GGA-PBEsol run on MgCu2SiSe4 in Pmn2_1, #31, nickel at the copper position, on 1 of 8 sublattice sites finished: total spin magnetic moment of the cell = 1 μB, maximum local spin moment = 0.647 μB